DFT results

Q: What does derived from AMSET without the carriers' screening of phonons (r2SCAN's bands fitted to HSE06's, with spin-orbit coupling), and from the phonons' Boltzmann equation (r2SCAN+rVV10) give for AgIn₅Te₈ (P4̄2m)?
A: The peak p-type ZT at 600 K with the lattice thermal conductivity scaled from 300 K is 0.408.

Task: estimate the derived from AMSET without the carriers' screening of phonons (r2SCAN's bands fitted to HSE06's, with spin-orbit coupling), and from the phonons' Boltzmann equation (r2SCAN) result for CsPN2 (C2/c).
Answer: peak p-type ZT at 600 K with the lattice thermal conductivity scaled from 300 K 0.0196